{"compound": "copper arsenide (Cu₃As)", "space_group": "Pm-3m, #221", "method": "DFT-r2SCAN", "net magnetic moment μ [μB per atom]": 0.0}
{"compound": "amorphous SiO₂/largely crystalline HfO₂ with a mixed oxide layer of 75% Sc and 25% Mo", "method": "DFT-r2SCAN", "remark": "a learned potential made the glass", "Vth change [V]": -0.052, "added stack thickness Δt [Å]": 2.679, "energy per cation relative to the crystalline oxide [eV]": 0.107}
{"compound": "Tl₄Br₃At", "space_group": "Cmmm, #65", "system": "indium dopant on a thallium site (In_Tl) (next to 2 At and 4 Br), 1 out of 16", "method": "DFT-HSE06", "remark": "doubtful: it includes the strain energy of another functional's geometry", "substitution energy [eV]": 0.5}
{"compound": "Zr2W3Os", "space_group": "R-3m", "system": "(10-11) surface", "method": "DFT-r2SCAN", "surface energy [J m⁻²]": 3.1}
{"compound": "TiV2Te6", "space_group": "C2/m", "method": "r²SCAN+rVV10", "exfoliation energy of the unrelaxed monolayer [meV/Å²]": 27.3, "basal spacing of the crystal [Å]": 6.45, "shortest distance between atoms in adjacent layers [Å]": 3.72}
{"compound": "Sc4PdPt2Ga", "space_group": "R-3m", "method": "DFT-r2SCAN", "ΔHf [eV/atom]": -1.1}
{"compound": "potassium lithium zirconium oxide (K₂Li₁₄Zr₃O₁₄)", "space_group": "Immm, #71", "method": "DFT-HSE06", "high-frequency dielectric constant": 3.02, "refraction index": 1.74, "birefringence δ": 0.040, "sub-gap reflectivity R": 0.073, "optical polarizability [Å³ per formula unit]": 33.7}
{"compound": "AgTe₂Se", "space_group": "I4/mmm, #139", "method": "r²SCAN+rVV10", "reflectivity (450 nm) [%]": 73, "reflectivity (550 nm) [%]": 87, "reflectivity (633 nm) [%]": 89, "reflectivity (650 nm) [%]": 89}
{"compound": "MoPd₇ intermetallic", "space_group": "C2/m, #12", "method": "DFT-r2SCAN", "bulk elastic modulus [GPa]": 204}
{"compound": "FrLiMgTe2", "space_group": "I-4m2", "method": "r²SCAN+rVV10 shifted to the HSE06 gap", "refractive index perpendicular to the c axis at 589 nm": 2.36, "refractive index along the c axis at 589 nm": 2.35}
{"compound": "coesite (SiO₂)", "system": "holes", "method": "r²SCAN+SOC", "maximum power factor per unit relaxation time (PF/τ) at 300 K [×10¹⁰ W/(m K² s)]": 10, "maximum power factor per unit relaxation time (PF/τ) at 600 K [×10¹⁰ W/(m K² s)]": 19, "maximum power factor per unit relaxation time (PF/τ) at 900 K [×10¹⁰ W/(m K² s)]": 22}
{"compound": "MoTiTe₃F", "space_group": "P3m1, #156", "method": "DFT-HSE06", "high-frequency dielectric constant": 16.7, "refraction index": 4.09, "birefringence δ": 2.248, "sub-gap reflectivity R": 0.369, "optical polarizability [Å³ per formula unit]": 27.0}